BiMn2O6Y in No. 146 by PBE+U → cell volume (hexagonal axes) 394.5 Å³, number of atoms in the cell 30